Ag6FS2 [C2/m, #12] was studied in DFT (r2SCAN), where its energy above hull equals 64 meV/atom, its cohesive energy equals 2.97 eV/atom, its states at Fermi level equals 0.12 per eV per atom, its unenhanced Sommerfeld coefficient equals 2.52 mJ/(mol K²) and its density equals 7.89 g/cm³.